[DFT-r2SCAN] orthorhombic Sr2InAlS5 in Cmc2_1: V_zz(In) = 3.45 ×10²¹ V/m², η of the EFG at In = 0.10, absolute value of the nuclear quadrupole coupling constant of indium = 64.4 MHz, highest nuclear quadrupole resonance frequency of indium = 10.7 MHz, V_zz(Al) = -1.28 ×10²¹ V/m², η of the EFG at Al = 0.79
[r²SCAN+rVV10] monoclinic Tl2UNpS6 in P2_1/c: V_zz(Tl) = -4.63 ×10²¹ V/m², η of the EFG at Tl = 0.82
[DFT-r2SCAN] HfTiMoAu in P4mm: V_zz(Hf) = 7.31 ×10²¹ V/m², η of the EFG at Hf = 0.00, absolute value of the nuclear quadrupole coupling constant of hafnium = 596 MHz, highest nuclear quadrupole resonance frequency of hafnium = 128 MHz, V_zz(Ti) = 1.64 ×10²¹ V/m², η of the EFG at Ti = 0.00
[DFT-r2SCAN] Ca3Pd7B2 in R-3m: V_zz(B) = -0.56 ×10²¹ V/m², η of the EFG at B = 0.00, absolute value of the nuclear quadrupole coupling constant of boron = 0.553 MHz, highest nuclear quadrupole resonance frequency of boron = 0.277 MHz
[r²SCAN+rVV10] tetragonal CaYRh in I4mm: V_zz(Ca) = -1.39 ×10²¹ V/m², η of the EFG at Ca = 0.00, absolute value of the nuclear quadrupole coupling constant of calcium = 1.38 MHz, highest nuclear quadrupole resonance frequency of calcium = 0.295 MHz, η of the EFG at Rh = 0.00
[r²SCAN+rVV10] orthorhombic C9H7FN2O in P2_12_12_1: V_zz(O) = 14.0 ×10²¹ V/m², η of the EFG at O = 0.66, absolute value of the nuclear quadrupole coupling constant of oxygen = 8.69 MHz, highest nuclear quadrupole resonance frequency of oxygen = 2.43 MHz, V_zz(F) = 26.9 ×10²¹ V/m², η of the EFG at F = 0.17
[r²SCAN+rVV10] monoclinic In4Sn2Bi5 in C2/m: V_zz(Sn) = -10.1 ×10²¹ V/m², η of the EFG at Sn = 0.27
[DFT-r2SCAN] orthorhombic Mo2RuSi in Immm: V_zz(Mo) = 4.91 ×10²¹ V/m², η of the EFG at Mo = 0.13, absolute value of the nuclear quadrupole coupling constant of molybdenum = 2.61 MHz, highest nuclear quadrupole resonance frequency of molybdenum = 0.781 MHz, V_zz(Ru) = 8.23 ×10²¹ V/m², η of the EFG at Ru = 0.15